{"formula": "InIrFeHf", "sg": "#216", "xc": "PBEsol+DMFT", "electronic specific heat coefficient [mJ/(mol K²)]": 2.680}
{"formula": "Ti2TaO6", "sg": "#162", "xc": "PBEsol+DMFT", "electronic specific heat coefficient [mJ/(mol K²)]": 22.950}
{"formula": "Zr4CO", "sg": "#30", "xc": "r²SCAN", "E_above_hull [meV/atom]": 70, "cohesive energy [eV/atom]": 6.84, "electronic DOS g(E_F) [per eV per atom]": 0.66, "Sommerfeld constant without mass enhancement [mJ/(mol K²)]": 9.36, "theoretical density [g/cm^3]": 6.61}
{"formula": "Al6Ta10B", "sg": "#162", "xc": "r²SCAN", "E_above_hull [meV/atom]": 31, "cohesive energy [eV/atom]": 6.66, "electronic DOS g(E_F) [per eV per atom]": 0.59, "Sommerfeld constant without mass enhancement [mJ/(mol K²)]": 23.8, "theoretical density [g/cm^3]": 11.89, "formation enthalpy with spin-orbit coupling [eV/atom]": -0.362}
{"formula": "Zn2PdTi3", "sg": "#99", "xc": "r²SCAN", "E_above_hull [meV/atom]": 24, "cohesive energy [eV/atom]": 3.87, "electronic DOS g(E_F) [per eV per atom]": 0.52, "Sommerfeld constant without mass enhancement [mJ/(mol K²)]": 7.32, "theoretical density [g/cm^3]": 6.83}
{"formula": "Sc3As", "sg": "#82", "xc": "r²SCAN", "E_above_hull [meV/atom]": 33, "cohesive energy [eV/atom]": 4.54, "electronic DOS g(E_F) [per eV per atom]": 0.81, "Sommerfeld constant without mass enhancement [mJ/(mol K²)]": 7.68, "theoretical density [g/cm^3]": 4.08}
{"formula": "LaMgAgAu", "sg": "F-43m", "xc": "r²SCAN", "E_above_hull [meV/atom]": 59, "cohesive energy [eV/atom]": 3.49, "electronic DOS g(E_F) [per eV per atom]": 0.89, "Sommerfeld constant without mass enhancement [mJ/(mol K²)]": 8.40, "theoretical density [g/cm^3]": 8.36, "formation enthalpy with spin-orbit coupling [eV/atom]": -0.512}
{"formula": "AuPd2La", "sg": "#51", "xc": "r²SCAN", "E_above_hull [meV/atom]": 22, "cohesive energy [eV/atom]": 4.68, "electronic DOS g(E_F) [per eV per atom]": 0.27, "Sommerfeld constant without mass enhancement [mJ/(mol K²)]": 2.56, "theoretical density [g/cm^3]": 11.06, "formation enthalpy with spin-orbit coupling [eV/atom]": -0.797}
{"formula": "SrNi4P2", "sg": "R-3m", "xc": "r²SCAN", "E_above_hull [meV/atom]": 69, "cohesive energy [eV/atom]": 4.52, "electronic DOS g(E_F) [per eV per atom]": 0.55, "Sommerfeld constant without mass enhancement [mJ/(mol K²)]": 9.10, "theoretical density [g/cm^3]": 6.33}
{"formula": "NbWSiN", "sg": "#25", "xc": "PBEsol+DMFT", "electronic specific heat coefficient [mJ/(mol K²)]": 3.488}
{"formula": "marcasite-type NiSb2", "xc": "PBEsol+DMFT", "electronic specific heat coefficient [mJ/(mol K²)]": 3.537}
{"formula": "ZrScSi", "sg": "#189", "xc": "r²SCAN", "E_above_hull [meV/atom]": 62, "cohesive energy [eV/atom]": 5.51, "electronic DOS g(E_F) [per eV per atom]": 0.76, "Sommerfeld constant without mass enhancement [mJ/(mol K²)]": 5.40, "theoretical density [g/cm^3]": 4.62}
{"formula": "CaBe2Ge2-type Co2UP2", "xc": "r²SCAN", "C_V at 50 K [J/(mol K)]": 22.0, "C_V at 100 K [J/(mol K)]": 58.0, "C_V at 200 K [J/(mol K)]": 97.0, "C_V at 298 K [J/(mol K)]": 110.5, "C_V at 600 K [J/(mol K)]": 121.0, "C_V at 1000 K [J/(mol K)]": 123.5}
{"formula": "Ba4HfO6", "sg": "R-3c", "xc": "a learned potential, harmonic, at constant volume, without any electrons' part, on a structure that the potential relaxed and DFT didn't", "harmonic phonon heat capacity at 298 K calculated with a machine-learned potential [J/(mol K)]": 240}
{"formula": "GaPdMg", "sg": "#189", "xc": "r²SCAN", "E_above_hull [meV/atom]": 20, "cohesive energy [eV/atom]": 3.46, "electronic DOS g(E_F) [per eV per atom]": 0.34, "Sommerfeld constant without mass enhancement [mJ/(mol K²)]": 2.40, "theoretical density [g/cm^3]": 6.82}
{"formula": "BiInCuCo", "sg": "#31", "xc": "PBEsol+DMFT", "electronic specific heat coefficient [mJ/(mol K²)]": 7.764}